DFT results

Task: estimate the HSE06+D3 result for CaSb2Te4 (R-3m).
Answer: E_f -0.6 eV per atom

Q: What does r2SCAN meta-GGA give for Ni2FeCr (C2/m)?
A: The E_f is 0.0 eV per atom.